Simulation summary

formula, space group, system, functional, result
YTeO4F, #12, -, DFT-r2SCAN, nearest neighbours (Te–O) 1.80 Å; nearest neighbours (Y–F) 2.18 Å
SrCa2Mg2In2, #166, -, DFT-r2SCAN, states at the Fermi level per eV per atom of its element (Sr 4d) 0.22; states at the Fermi level per eV per atom of its element (Ca 3d) 0.31; states at the Fermi level per eV per atom of its element (In 5s) 0.003; states at the Fermi level per eV per atom of its element (In 5p) 0.26
R3c LiNbO3(11-20) on P42/mnm GeO2(100), -, -, r2SCAN+rVV10, work of separation 2.38 J/m²; shortest distance across 1.86 Å; interface dipole -2.19 eV
beta-Al2TiO5, Cmcm, interstitial He, DFT-r2SCAN, binding energy of one added He atom -0.60 eV; volume that one added He atom takes up 1.3 Å³; change of the cell's net moment with one He atom added 0.00 μB
BaSrZnGa, #160, -, r2SCAN+rVV10, unscreened plasma energy of free electrons 2.21 eV; least unscreened plasma energy over polarisations 1.55 eV; lowest plasmon 9.07 eV; plasmonic quality −ε1/ε2 at 633 nm 0.53; sunlight absorbed by an opaque piece 44 %; daylight through a 10 nm film 45 %
Am3O3S, #148, -, DFT-r2SCAN, mean Bader basin volume (Am) 22.1 Å³; mean Bader basin volume (O) 14.0 Å³; mean Bader basin volume (S) 28.0 Å³
VCr2C2, #36, -, DFT-r2SCAN, largest atomic moment 1.27 μB; magnetisation 0.00 T; size of the spin polarisation at Fermi level 0.00 %; lead of parallel spins over the best other order -32 meV per magnetic atom
KSr2ThCu3Zn, #156, -, r2SCAN+rVV10, volume 31.5 Å³/atom
La(SeO3)F, #14, -, DFT-r2SCAN, hole mass (along c) 10 m_e; hole mass (along b) 16 m_e
Sr3FeCu2O9, #147, "neutral strontium vacancy (site 2 of 2), 45-atom simulation cell", DFT (LDA), density of states within about 0.4 eV of the Fermi level 0.730 states/eV per atom; spin polarisation near the Fermi level -14.88 %; net spin moment of the cell 13.28 μB; largest spin moment on one atom 2.224 μB
RuSi2, #64, "temperature: 300, carriers: holes, doping: 19", DFT-r2SCAN, "ratio of the best axis's peak power factor with holes at 300 K by AMSET to the worst axis's at that doping 1.2; peak figure of merit with holes at 300 K for an assumed lattice 0.24; holes' deformation potential 1.5 eV; electronic permittivity, as AMSET was given it 17.9; static permittivity, as AMSET was given it 34.4"
Mo2GeSi3, P4/nmm, -, DFT-HSE06, theoretical band gap 0.00 eV